Simulation summary

crystal & space group & case & functional & m$_e$* [m₀] \\
\hline
MgCo2O4 & Fd-3m & - & r2SCAN+U & 1.00 \\
Ag$_2$B$_2$STe$_2$Se & C2 & - & DFT-PBEsol & 0.23 \\
NaAcI$_4$ & C2/m & - & r2SCAN+rVV10 & 0.91 \\
In$_3$(BF$_4$)F$_2$ & Cmcm & - & r2SCAN+rVV10 & 0.77 \\
ScInS3 & Cmc21 & - & TM & 1.24 \\
Ba2CeNbO6 & I4/m & - & r2SCAN+U & 0.86 \\
NaAgSn$_2$Cl$_6$ & R3 & - & r2SCAN+rVV10 & 1.40 \\
C11H15N3OS & P-1 & - & r2SCAN+rVV10 & 3.70 \\
ordered MgSb$_{0.5}$As$_{1.5}$ & C2 & - & DFT-PBEsol & 0.21 \\
K3TeO4Cl & P-43m & - & DFT-r2SCAN & 0.72 \\
CaBiS2Cl & C2/m & - & r2SCAN+D4 & 0.41 \\
Hf$_3$Si$_4$C$_7$ & R3m & - & HSE12s+SOC & 0.69 \\
ZnBeGe$_2$N$_4$ & I$\bar{4}$ & - & DFT-r2SCAN & 0.27 \\
Tl$_2$SnMg$_2$Te$_4$ & C2/m & - & DFT-r2SCAN & 0.21 \\
Rb$_2$SrCdAs$_2$ & P$\bar{4}$m2 & - & DFT-PBEsol & 0.10 \\
FrGeCl3 & R3m & - & r2SCAN+rVV10 & 0.58 \\
potassium magnesium carbonate & R$\bar{3}$m & - & DFT-r2SCAN & 1.20 \\
K$_2$LiRhCl$_6$ & P$\bar{3}$m1 & - & r2SCAN+rVV10 & 1.50 \\
Ca$_2$TbUO$_6$ & R3 & - & r2SCAN+U & 6.80 \\
silver aluminium sulfide & Pna2$_1$ & ε_[001] = +1.5%, uniaxial & DFT-PBEsol & 0.21 \\
IrP$_3$O$_9$ & P$\bar{1}$ & - & DFT-r2SCAN & 3.20 \\
zinc silicate & Pbca & - & DFT-r2SCAN & 0.37 \\
C14H15N5O6 & Pc & - & r2SCAN+rVV10 & 4.00 \\
CsZnI3 & Cmc21 & - & DFT (LDA) & 0.31 \\